Calculations on NbWAl10 in #149 with r2SCAN meta-GGA yield a cell volume V (Z = 1) of 186.5 Å³ and a volume per atom of 15.54 Å³. With r2SCAN meta-GGA, we obtain for NaLiTa2O6 in #146 a cell volume V (hexagonal axes) of 339.0 Å³ and a number of formula units Z of 3. With PET-MAD-S 1.6 (machine-learned potential), we obtain for BaPo in Fm-3m a cell volume V (8 atoms) of 365.6 Å³. Calculations on Mn5Si3-type Y5Si3 with B3LYP yield a cell volume V of 404.0 Å³ and a number of atoms in the cell of 16. With MACE-MPA-0 (machine-learned potential), we obtain for La3Si2N3O4 in #71 a cell volume V of 290.4 Å³, a number of atoms in the cell of 24 and a volume per atom of 12.10 Å³. With r2SCAN meta-GGA, we obtain for Pt2Al in #62 a cell volume V (12 atoms) of 175.2 Å³. Calculations on BeSnP2 in #122 with r²SCAN+rVV10 yield a cell volume V of 315.4 Å³, a number of atoms in the cell of 16 and a volume per atom of 19.71 Å³. Calculations on Hf4CP4 in #139 with PET-OMat-S+D3(BJ) (machine-learned potential) yield a cell volume V of 415.9 Å³ and a number of atoms in the cell of 18. With r2SCAN meta-GGA, we obtain for Ba2SH2 in #139 a cell volume V (10 atoms) of 228.5 Å³ and a volume per atom of 22.85 Å³. With GGA-PBEsol, we obtain for Ni2CuAl in #123 a cell volume V of 44.58 Å³ and a number of formula units Z of 1. Calculations on Mo2Ir2B in #194 with r2SCAN meta-GGA yield a cell volume V of 132.7 Å³ and a number of atoms in the cell of 10. With GGA-PBE, we obtain for cubic GaSb a cell volume V of 240.3 Å³ and a number of formula units Z of 4. With r2SCAN meta-GGA, we obtain for VCoSi in #216 a cell volume V (12 atoms) of 155.8 Å³. Calculations on Y2O2ClI in #99 with r2SCAN meta-GGA yield a cell volume V of 128.4 Å³ and a number of formula units Z of 1. With r2SCAN meta-GGA, we obtain for CrNiP in Pnma a cell volume V (12 atoms) of 142.1 Å³. Calculations on Hf2NiPt in #11 with r2SCAN meta-GGA yield a cell volume V (Z = 2) of 139.2 Å³. Calculations on Ti3Pt3Ge2C in I-4m2 with PET-OMAD-S (machine-learned potential) yield a cell volume V of 291.4 Å³ and a number of atoms in the cell of 18. With r2SCAN meta-GGA, we obtain for antiperovskite Lu3AlC a cell volume V of 104.9 Å³, a number of formula units Z of 1 and a volume per atom of 20.99 Å³. With r2SCAN meta-GGA, we obtain for CoPd2NiSi4 in #6 a cell volume V of 212.0 Å³ and a number of formula units Z of 2. With r²SCAN+U+rVV10, we obtain for RbCrCl3 in #15 a cell volume V (Z = 8) of 1039 Å³ and a volume per atom of 25.97 Å³. With PET-OMat-S (machine-learned potential), we obtain for Zr2NbN3 in #63 a cell volume V (24 atoms) of 282.5 Å³ and a volume per atom of 11.77 Å³. With r2SCAN meta-GGA, we obtain for Mg6PdPt in #166 a cell volume V (hexagonal axes, Z = 3) of 423.6 Å³. Calculations on Sr2La2O5 in #64 with HSE06 hybrid DFT yield a cell volume V of 571.1 Å³ and a number of formula units Z of 4. With HSE06 hybrid DFT, we obtain for FrRb2NbTe4 in #121 a cell volume V (Z = 2) of 750.7 Å³ and a volume per atom of 46.92 Å³.